First-principles data

GaSbPo2 (R-3m, rhombohedral) was studied in r2SCAN+D4, where its theoretical density equals 8.13 g/cc, its formation energy ΔEcp relative to the most competing phases equals 131 meV/atom and its Fermi-level density of states equals 0.04 per eV per atom.
YbBi2S4 (Pnma) was studied in r2SCAN with spin–orbit coupling, where its r²SCAN energy gap with spin-orbit interaction equals 0.00 eV.
Within r2SCAN, Mg3Sb (Pm-3m, cubic) is found to have a real dielectric function ε1(633 nm) of -12 and an ε2 at 633 nm of 12.
Al substituting for Sb (AlSb) in Sb2S3 (C2/m, monoclinic) (4i Wyckoff site with reduced coordinates (0.25, 0, 0.68)) was studied in r2SCAN+rVV10 with HSE06 band edges (remark: further charges may be stable), where its charge-state transition level (0/2−) referenced to the VBM equals 1.20 eV and its charge-state transition level (0/2−) under the CBM equals 0.57 eV.